Computed values

SiGe2C (space group No. 156); DFT-LDA; unit cell volume: 62.19 Å³; number of atoms in the cell: 4
K2OsNCl5 (space group Pnma); r2SCAN+rVV10; unit cell volume (36 atoms): 854.6 Å³; volume per atom: 23.74 Å³
NiAs-type NiSe; MACE-MPA-0 (machine-learned potential); unit cell volume (Z = 2): 62.36 Å³
ScNi2Si (space group No. 194); DFT (PBEsol); unit cell volume: 107.2 Å³; number of formula units Z: 2
MnTiCl6 (space group R-3); SevenNet-l3i5 (machine-learned potential); unit cell volume (hexagonal axes): 567.7 Å³; number of atoms in the cell: 24
Rb2TeCl4F2 (space group No. 12); r2SCAN+rVV10; unit cell volume: 456.5 Å³; number of formula units Z: 2
CaMgS2 (space group No. 166); PET-OMAD-S (machine-learned potential); unit cell volume (hexagonal axes, 12 atoms): 236.7 Å³
TiOsPt2 (space group No. 123); r2SCAN meta-GGA; unit cell volume: 58.68 Å³; number of formula units Z: 1
Mg2CdSbCl3 (space group P4/mmm); DFT (PBE); unit cell volume: 177.7 Å³; number of atoms in the cell: 7
Cu3AsSeS3 (space group No. 160); r2SCAN-L; unit cell volume (hexagonal axes): 462.1 Å³; number of atoms in the cell: 24
Ta5W3N8 (space group No. 12); HSE06 hybrid DFT; unit cell volume: 331.1 Å³; number of atoms in the cell: 32; volume per atom: 10.35 Å³
GeSc2Te4 (space group No. 166); r2SCAN+rVV10; unit cell volume (hexagonal axes, 21 atoms): 611.0 Å³; volume per atom: 29.09 Å³